Na2CO3 (space group P63/mmc) was studied in DFT (r2SCAN), where its unit cell volume equals 143.7 Å³, its number of atoms in the cell equals 12 and its volume per atom equals 11.98 Å³.
C₁₈H₄Cl₄N₄S₄ (space group P-1) was studied in rVV10 (remark: doubtful: the cell isn't fully relaxed), where its unit cell volume equals 455.5 Å³ and its number of atoms in the cell equals 34.
Within DFT (LDA), SbAlNP (space group R3m) is found to have a cell volume V (hexagonal axes, Z = 3) of 216.7 Å³.
HgCdAsBr (space group Pmma) was studied in vdW-DF3-opt2, where its cell volume equals 497.8 Å³ and its number of formula units Z equals 4.
Y₃CNS (space group P3m1) was studied in HSEsol, where its cell volume equals 102.4 Å³ and its number of formula units Z equals 1.
Ba3Sn5 (space group Cmcm) was studied in DFT (r2SCAN), where its cell volume (32 atoms) equals 1139 Å³.
Al₂B₃As₅ (space group R3m) was studied in DFT (r2SCAN), where its conventional cell volume (hexagonal axes, 30 atoms) equals 516.7 Å³.
the manganese arsenide Mn₃As (space group Pm-3n) was studied in DFT (r2SCAN) (remark: doubtful), where its unit cell volume equals 118.9 Å³ and its number of formula units Z equals 2.
Within DFT (r2SCAN), the Pt-Cu-Au compound PtCu₅Au₂ (space group I4/mmm) is found to have a conventional cell volume (Z = 2) of 216.8 Å³.
Within MACE-MPA-0 (machine-learned potential), the cesium scandium cadmium bromide CsScCdBr₆ (space group P312) is found to have a cell volume V (9 atoms) of 372.4 Å³.
the calcium titanium nitride CaTi₃N₄ (space group R-3m) was studied in DFT (r2SCAN), where its unit-cell volume (hexagonal axes, 24 atoms) equals 250.1 Å³.
the nickel gallium hydride Ni₃GaH (space group Pm-3m) was studied in DFT (r2SCAN), where its conventional cell volume (5 atoms) equals 46.15 Å³.
Within DFT (r2SCAN), BaRhO3 (space group R-3m) is found to have a unit cell volume (hexagonal axes, 45 atoms) of 629.1 Å³.
Within SevenNet-l3i5 (machine-learned potential), the potassium sodium telluride KNaTe (space group P-62m) is found to have a volume of the unit cell (9 atoms) of 313.2 Å³.
CoPt2NiSi4 (space group Pm) was studied in DFT (r2SCAN), where its cell volume equals 107.0 Å³, its number of formula units Z equals 1 and its volume per atom equals 13.37 Å³.
Within vdW-DF-cx, the zirconium iodide ZrI₃ (space group Pmmn) is found to have a unit cell volume of 587.2 Å³ and a number of formula units Z of 4.
Within DFT (r2SCAN), MgAl2SiN4 (space group Cmc21) is found to have a volume of the conventional unit cell (Z = 4) of 335.4 Å³.
Within PET-OMat-S (machine-learned potential), the copper palladium carbide Cu₃Pd₃C₂ (space group R32) is found to have a volume of the unit cell (hexagonal axes) of 302.7 Å³, a number of atoms in the cell of 24 and a volume per atom of 12.61 Å³.
D03 Fe₃Co (space group Fm-3m) was studied in DFT (PBEsol), where its volume of the conventional unit cell (Z = 4) equals 175.7 Å³.
Within DFT (PBEsol), the Mn-Fe-Co-Pt compound MnFe₂Co₄Pt₂ (space group P3m1) is found to have a unit cell volume of 108.6 Å³ and a number of formula units Z of 1.
Within DFT (r2SCAN), Zr₄C₃As (space group P6₃/mmc) is found to have a unit cell volume of 235.8 Å³ and a number of formula units Z of 2.
CsCl-type ZnRh was studied in DFT (PBEsol), where its volume of the conventional unit cell equals 26.34 Å³ and its number of formula units Z equals 1.
Within DFT (LDA), 2H-SiC (space group P6₃mc) is found to have a unit cell volume of 40.33 Å³ and a number of atoms in the cell of 4.
SrAlSiH (space group P3m1) was studied in DFT (PBEsol), where its volume of the conventional unit cell (Z = 1) equals 73.93 Å³ and its volume per atom equals 18.48 Å³.
the scandium gallium sulfide ScGa₃S₆ (space group P3₁) was studied in DFT (r2SCAN), where its volume of the unit cell equals 686.4 Å³, its number of atoms in the cell equals 30 and its volume per atom equals 22.88 Å³.
Within PET-OMat-S (machine-learned potential), the manganese bismuth sulfide MnBiS₂ (space group C2/m) is found to have a volume of the unit cell (8 atoms) of 167.4 Å³ and a volume per atom of 20.93 Å³.
V9Fe3Ga4 (space group Pm) was studied in DFT (r2SCAN), where its volume of the unit cell (Z = 1) equals 207.5 Å³.
Within DFT (r2SCAN), the iron tungsten oxide FeWO₄ (space group P-1) is found to have a conventional cell volume of 131.9 Å³ and a number of atoms in the cell of 12.
Within GFN1-xTB (tight binding), TiPt₂S₂Se₄ (space group P-3m1) (remark: doubtful: it relaxed to a cell whose proportions differ from the given one's by over 8%) is found to have a volume of the unit cell (Z = 1) of 162.2 Å³ and a volume per atom of 18.03 Å³.
the thorium tin sulfide ThSnS₃ (space group P2₁/m) was studied in hybrid DFT (HSE06), where its unit cell volume (10 atoms) equals 251.1 Å³.
the lead zirconium selenide Pb₃Zr₂Se₇ (space group I4/mmm) was studied in PET-OMAD-S (machine-learned potential), where its unit cell volume (Z = 2) equals 660.6 Å³.
the uranium titanium carbide U₂TiC₂ (space group C2/m) was studied in DFT (r2SCAN), where its cell volume V equals 575.2 Å³ and its number of formula units Z equals 8.